First-principles data

r²SCAN predicts that monoclinic Ti₂Pd₃Au₆ in No. 12 has an unscreened plasma energy of the conduction electrons of 2.96 eV, a minimum unscreened ħω_p over polarizations of 2.59 eV, a lowest volume plasmon energy E_p of 22.12 eV, a solar absorptance of an opaque sample of 42 %, a visible transmittance T_vis at a film thickness of 10 nm of 15 % and a width of the photon-energy range with hyperbolic dispersion of 0.00 eV.
r²SCAN gives ScTiPd4 in Cmcm an unscreened plasma energy of the conduction electrons of 3.19 eV, a minimum unscreened ħω_p over polarizations of 2.21 eV, a lowest volume plasmon energy E_p of 10.35 eV, a solar absorptance of an opaque sample of 45 %, a visible transmittance T_vis at a film thickness of 10 nm of 21 % and a width of the photon-energy range with hyperbolic dispersion of 0.00 eV.
r²SCAN predicts that hexagonal Gd₂In in No. 194 has an unscreened plasma energy of the conduction electrons of 2.88 eV, a minimum unscreened ħω_p over polarizations of 2.52 eV, a lowest volume plasmon energy E_p of 12.82 eV, a plasmonic figure of merit −ε′/ε″ at 633 nm of 0.02, a solar absorptance of an opaque sample of 49 % and a visible transmittance T_vis at a film thickness of 10 nm of 32 %.
r²SCAN predicts that tetragonal Tb₂Pd₂Pb in No. 127 has an unscreened plasma energy of the conduction electrons of 4.27 eV, a minimum unscreened ħω_p over polarizations of 3.61 eV, a lowest volume plasmon energy E_p of 11.23 eV, a solar absorptance of an opaque sample of 42 %, a visible transmittance T_vis at a film thickness of 10 nm of 27 % and a width of the photon-energy range with hyperbolic dispersion of 0.00 eV.
r²SCAN predicts that Hf2Ni6Al in P-3m1 has an unscreened plasma energy of the conduction electrons of 3.53 eV, a minimum unscreened ħω_p over polarizations of 3.26 eV, a lowest volume plasmon energy E_p of 15.15 eV, a plasmonic figure of merit −ε′/ε″ at 633 nm of 0.19, a solar absorptance of an opaque sample of 38 % and a visible transmittance T_vis at a film thickness of 10 nm of 19 %.
r²SCAN gives tetragonal Ni₂Pt₃Ag in No. 123 an unscreened plasma energy of the conduction electrons of 6.24 eV, a minimum unscreened ħω_p over polarizations of 5.02 eV, a plasmonic figure of merit −ε′/ε″ at 633 nm of 0.60, a solar absorptance of an opaque sample of 28 %, a visible transmittance T_vis at a film thickness of 10 nm of 20 % and a width of the photon-energy range with hyperbolic dispersion of 0.00 eV.
r²SCAN gives orthorhombic CuPdS₂ in No. 53 an unscreened plasma energy of the conduction electrons of 2.91 eV, a minimum unscreened ħω_p over polarizations of 2.33 eV, a lowest volume plasmon energy E_p of 20.32 eV, a solar absorptance of an opaque sample of 62 %, a visible transmittance T_vis at a film thickness of 10 nm of 38 % and a width of the photon-energy range with hyperbolic dispersion of 0.00 eV.
r²SCAN predicts that Mg13Al16 in I-43m has an unscreened plasma energy of the conduction electrons of 3.90 eV, a lowest volume plasmon energy E_p of 13.50 eV, a plasmonic figure of merit −ε′/ε″ at 633 nm of 1.5, a solar absorptance of an opaque sample of 15 %, a visible transmittance T_vis at a film thickness of 10 nm of 11 % and a mean interband ε″ (800–2500 nm) of 111.
r²SCAN gives orthorhombic Zr₄GeN₂ in No. 63 an unscreened plasma energy of the conduction electrons of 3.03 eV, a minimum unscreened ħω_p over polarizations of 2.36 eV, a lowest volume plasmon energy E_p of 17.62 eV, a plasmonic figure of merit −ε′/ε″ at 633 nm of 0.05, a solar absorptance of an opaque sample of 44 % and a visible transmittance T_vis at a film thickness of 10 nm of 29 %.
r²SCAN gives orthorhombic Sr₂Cu₉Al in No. 65 an unscreened plasma energy of the conduction electrons of 5.30 eV, a minimum unscreened ħω_p over polarizations of 4.29 eV, a lowest volume plasmon energy E_p of 8.87 eV, a plasmonic figure of merit −ε′/ε″ at 633 nm of 1.3, a solar absorptance of an opaque sample of 26 % and a visible transmittance T_vis at a film thickness of 10 nm of 42 %.
r²SCAN predicts that rhombohedral Sc₈As₃Te₄S in No. 166 has an unscreened plasma energy of the conduction electrons of 3.06 eV, a minimum unscreened ħω_p over polarizations of 2.09 eV, a lowest volume plasmon energy E_p of 17.19 eV, a solar absorptance of an opaque sample of 60 %, a visible transmittance T_vis at a film thickness of 10 nm of 48 % and a width of the photon-energy range with hyperbolic dispersion of 0.43 eV.
r²SCAN gives Sc3Zr2Cu3 in Immm an unscreened plasma energy of the conduction electrons of 3.54 eV, a minimum unscreened ħω_p over polarizations of 2.81 eV, a lowest volume plasmon energy E_p of 14.03 eV, a plasmonic figure of merit −ε′/ε″ at 633 nm of 0.22, a solar absorptance of an opaque sample of 41 % and a visible transmittance T_vis at a film thickness of 10 nm of 30 %.
r²SCAN gives monoclinic Mo₂RhPt₆ in No. 12 an unscreened plasma energy of the conduction electrons of 3.54 eV, a minimum unscreened ħω_p over polarizations of 2.96 eV, a plasmonic figure of merit −ε′/ε″ at 633 nm of 0.19, a solar absorptance of an opaque sample of 30 %, a visible transmittance T_vis at a film thickness of 10 nm of 8 % and a width of the photon-energy range with hyperbolic dispersion of 0.00 eV.
r²SCAN gives hexagonal Y₃Sc₃ReTe₂ in No. 189 an unscreened plasma energy of the conduction electrons of 1.76 eV, a minimum unscreened ħω_p over polarizations of 1.64 eV, a lowest volume plasmon energy E_p of 15.06 eV, a solar absorptance of an opaque sample of 49 %, a visible transmittance T_vis at a film thickness of 10 nm of 28 % and a width of the photon-energy range with hyperbolic dispersion of 0.00 eV.
r²SCAN gives hexagonal TlSc₃N₂ in No. 194 an unscreened plasma energy of the conduction electrons of 4.15 eV, a minimum unscreened ħω_p over polarizations of 1.07 eV, a lowest volume plasmon energy E_p of 12.83 eV, a plasmonic figure of merit −ε′/ε″ at 633 nm of 0.02, a solar absorptance of an opaque sample of 49 % and a visible transmittance T_vis at a film thickness of 10 nm of 36 %.
r²SCAN gives Mg2RuZn3 in R-3m an unscreened plasma energy of the conduction electrons of 3.58 eV, a minimum unscreened ħω_p over polarizations of 3.45 eV, a lowest volume plasmon energy E_p of 14.70 eV, a solar absorptance of an opaque sample of 46 %, a visible transmittance T_vis at a film thickness of 10 nm of 24 % and a width of the photon-energy range with hyperbolic dispersion of 0.00 eV.
r2SCAN+rVV10 gives AuSn3Se2 in I4/mmm an unscreened plasma energy of the conduction electrons of 5.71 eV, a minimum unscreened ħω_p over polarizations of 5.56 eV, a lowest volume plasmon energy E_p of 15.52 eV, a plasmonic figure of merit −ε′/ε″ at 633 nm of 0.26, a solar absorptance of an opaque sample of 36 % and a visible transmittance T_vis at a film thickness of 10 nm of 19 %.
r²SCAN gives SrCaPd2P2 in P-3m1 an unscreened plasma energy of the conduction electrons of 4.98 eV, a minimum unscreened ħω_p over polarizations of 0.94 eV, a lowest volume plasmon energy E_p of 3.55 eV, a width of the transparent window on the high-energy side of the plasmon of 0.00 eV, a plasmonic figure of merit −ε′/ε″ at 633 nm of 0.07 and a solar absorptance of an opaque sample of 47 %.
r²SCAN predicts that orthorhombic In₃Ga₈Al₃ in No. 71 has an unscreened plasma energy of the conduction electrons of 6.95 eV, a minimum unscreened ħω_p over polarizations of 6.38 eV, a lowest volume plasmon energy E_p of 13.24 eV, a plasmonic figure of merit −ε′/ε″ at 633 nm of 1.7, a solar absorptance of an opaque sample of 13 % and a visible transmittance T_vis at a film thickness of 10 nm of 8 %.
r²SCAN predicts that orthorhombic Sr₃Pd₂Ga₉ in No. 71 has an unscreened plasma energy of the conduction electrons of 3.38 eV, a minimum unscreened ħω_p over polarizations of 2.90 eV, a lowest volume plasmon energy E_p of 13.03 eV, a plasmonic figure of merit −ε′/ε″ at 633 nm of 0.22, a solar absorptance of an opaque sample of 38 % and a visible transmittance T_vis at a film thickness of 10 nm of 22 %.
r²SCAN gives orthorhombic NiRhPt in No. 63 an unscreened plasma energy of the conduction electrons of 6.35 eV, a minimum unscreened ħω_p over polarizations of 5.45 eV, a lowest volume plasmon energy E_p of 23.35 eV, a plasmonic figure of merit −ε′/ε″ at 633 nm of 0.75, a solar absorptance of an opaque sample of 24 % and a visible transmittance T_vis at a film thickness of 10 nm of 16 %.
r²SCAN gives tetragonal Zr₅Cu₄Zn in No. 123 an unscreened plasma energy of the conduction electrons of 3.43 eV, a minimum unscreened ħω_p over polarizations of 2.78 eV, a lowest volume plasmon energy E_p of 14.05 eV, a plasmonic figure of merit −ε′/ε″ at 633 nm of 0.13, a solar absorptance of an opaque sample of 43 % and a visible transmittance T_vis at a film thickness of 10 nm of 29 %.
r²SCAN predicts that LaRhIrAl5 in Imm2 has an unscreened plasma energy of the conduction electrons of 4.77 eV, a minimum unscreened ħω_p over polarizations of 3.69 eV, a lowest volume plasmon energy E_p of 15.25 eV, a plasmonic figure of merit −ε′/ε″ at 633 nm of 0.26, a solar absorptance of an opaque sample of 39 % and a visible transmittance T_vis at a film thickness of 10 nm of 29 %.
r²SCAN predicts that Ti3Ni2Al3 in P-62m has an unscreened plasma energy of the conduction electrons of 2.92 eV, a minimum unscreened ħω_p over polarizations of 2.22 eV, a lowest volume plasmon energy E_p of 16.10 eV, a plasmonic figure of merit −ε′/ε″ at 633 nm of 0.22, a solar absorptance of an opaque sample of 39 % and a visible transmittance T_vis at a film thickness of 10 nm of 21 %.
r²SCAN predicts that Ca2Fe5B4 in Fmmm has an unscreened plasma energy of the conduction electrons of 1.89 eV, a minimum unscreened ħω_p over polarizations of 1.58 eV, a lowest volume plasmon energy E_p of 15.30 eV, a solar absorptance of an opaque sample of 52 %, a visible transmittance T_vis at a film thickness of 10 nm of 30 % and a width of the photon-energy range with hyperbolic dispersion of 0.00 eV.
r²SCAN predicts that tetragonal Y₂Ni₄AuGe₃ in No. 115 has an unscreened plasma energy of the conduction electrons of 4.53 eV, a minimum unscreened ħω_p over polarizations of 3.73 eV, a lowest volume plasmon energy E_p of 15.18 eV, a plasmonic figure of merit −ε′/ε″ at 633 nm of 0.19, a solar absorptance of an opaque sample of 40 % and a visible transmittance T_vis at a film thickness of 10 nm of 31 %.
r²SCAN predicts that orthorhombic La₂Rh₅Cu₅ in No. 47 has an unscreened plasma energy of the conduction electrons of 3.36 eV, a minimum unscreened ħω_p over polarizations of 2.27 eV, a lowest volume plasmon energy E_p of 8.82 eV, a plasmonic figure of merit −ε′/ε″ at 633 nm of 0.35, a solar absorptance of an opaque sample of 36 % and a visible transmittance T_vis at a film thickness of 10 nm of 21 %.
r2SCAN+rVV10 gives tetragonal YAuBi₂ in No. 129 an unscreened plasma energy of the conduction electrons of 4.71 eV, a minimum unscreened ħω_p over polarizations of 3.56 eV, a lowest volume plasmon energy E_p of 12.65 eV, a plasmonic figure of merit −ε′/ε″ at 633 nm of 0.26, a solar absorptance of an opaque sample of 34 % and a visible transmittance T_vis at a film thickness of 10 nm of 16 %.
r²SCAN gives Ca3MgAl in Cmcm an unscreened plasma energy of the conduction electrons of 3.42 eV, a minimum unscreened ħω_p over polarizations of 3.29 eV, a lowest volume plasmon energy E_p of 10.35 eV, a plasmonic figure of merit −ε′/ε″ at 633 nm of 0.85, a solar absorptance of an opaque sample of 35 % and a visible transmittance T_vis at a film thickness of 10 nm of 47 %.
r²SCAN gives orthorhombic Mg₂Ag₅In₂ in No. 38 an unscreened plasma energy of the conduction electrons of 6.39 eV, a minimum unscreened ħω_p over polarizations of 5.42 eV, a lowest volume plasmon energy E_p of 9.77 eV, a plasmonic figure of merit −ε′/ε″ at 633 nm of 0.57, a solar absorptance of an opaque sample of 29 % and a visible transmittance T_vis at a film thickness of 10 nm of 14 %.
r²SCAN predicts that hexagonal Hf₃Mo₂Ga₃ in No. 193 has an unscreened plasma energy of the conduction electrons of 2.43 eV, a minimum unscreened ħω_p over polarizations of 2.21 eV, a lowest volume plasmon energy E_p of 18.75 eV, a solar absorptance of an opaque sample of 45 %, a visible transmittance T_vis at a film thickness of 10 nm of 20 % and a width of the photon-energy range with hyperbolic dispersion of 0.00 eV.
r²SCAN gives tetragonal MgPt₁₂In₃ in No. 123 an unscreened plasma energy of the conduction electrons of 4.51 eV, a minimum unscreened ħω_p over polarizations of 3.88 eV, a lowest volume plasmon energy E_p of 22.73 eV, a solar absorptance of an opaque sample of 37 %, a visible transmittance T_vis at a film thickness of 10 nm of 13 % and a width of the photon-energy range with hyperbolic dispersion of 0.00 eV.